DFT results

Ba3Ti4O9 (C2, no. 5), (001) surface plane, Ti termination above 3 O, from the bulk band edges by r2SCAN+U → E_vac − E_VBM 3.2 eV
SrAg2GeF8 (P2/m, no. 10), (101) surface plane, F termination above F, from the bulk band edges by r²SCAN → E_vac − E_VBM 6.4 eV
Ba3PtO4 (I4/mmm, no. 139), (001) surface plane by r²SCAN → E_vac − E_VBM 1.1 eV
ZnNi(CN)4 (P4_2/mcm, no. 132), (102) surface plane, N (out of CN) termination above C (out of CN) and CN, from the bulk band edges by r²SCAN → E_vac − E_VBM 6.7 eV
Cu2CdSiS4 (I-42m, no. 121), (105) surface plane, Cu termination above S and Cd, from the bulk band edges by HSE → E_vac − E_VBM 5.9 eV
RbFeS2 (Immm), (001) surface, ending in Rb over S, from the bulk band edges by HSE → E_vac − E_VBM 4.7 eV
BaBS3 (P2_1/c, no. 14), (010) surface plane by r²SCAN → E_vac − E_VBM 6.0 eV
NiTaO4 (I4_1md, no. 109), (110) surface plane, thickness t = 7.0 Å by SOGGA → E_vac − E_VBM 7.1 eV